Computed values

compound & symmetry & system & functional & remark & result \\
\hline
Fm$\bar{3}$m NdN (100) covered by Pm$\bar{3}$m ScRh$_3$ (100) & - & - & r2SCAN+rVV10 with HSE06 band edges & this method failed a lab check: a barrier's change between two metals on one substrate; 4f levels left out & E$_c$ − E$_F$ at the interface -0.14 eV; E$_F$ − E$_v$ at the interface 0.63 eV \\
Mg$_4$La$_3$Ba & Pmmm, No. 47 & - & DFT-r2SCAN & - & d$_{NN}$(La–Mg) 3.39 Å; d$_{NN}$(Ba–Mg) 3.52 Å \\
Zn$_2$Cu$_9$Ca & I4$_1$/amd, No. 141 & - & DFT-r2SCAN & - & free-carrier plasma energy without interband screening 4.85 eV; smallest principal Drude plasma energy ħω_p 4.46 eV; lowest plasmon energy 11.30 eV; Q$_{LSP}$ (−ε′/ε″) at 633 nm 2.4; solar absorptance of an opaque sample 20 %; fraction of daylight transmitted by a 10-nm-thick film 40 % \\
Au$_2$Ba$_6$HI$_3$ & C2/m, No. 12 & - & r2SCAN+rVV10 & - & I 5p electron count per atom (filled states) 5.7; I 5p-band center vs. E$_F$ (occupied states) -5.00 eV \\
Cu$_2$Ba$_2$SeSF$_2$ & P4mm, No. 99 & - & DFT-r2SCAN & - & S-site V$_{zz}$ -2.40 ×10²¹ V/m²; EFG asymmetry (S) 0.00; magnitude of C$_Q$(S) 4.03 MHz; maximum sulfur nuclear quadrupole resonance (NQR) frequency 2.01 MHz; F-site V$_{zz}$ 1.23 ×10²¹ V/m²; EFG asymmetry (F) 0.04 \\
SnZnMgO$_4$ & Imma, No. 74 & n-type carriers & r2SCAN + SOC & - & S (600 K, doping 1e+18 cm⁻³) -421 μV/K; S (600 K, doping 1e+19 cm⁻³) -229 μV/K; S (600 K, doping 1e+20 cm⁻³) -79 μV/K \\
FeCoFrF$_6$ & Imma, No. 74 & - & r2SCAN+U & - & Fe-site V$_{zz}$ 4.37 ×10²¹ V/m²; EFG asymmetry (Fe) 0.15 \\
cubic perovskite SnSrO$_3$ & - & - & AM05 & - & incompressibility 149 GPa \\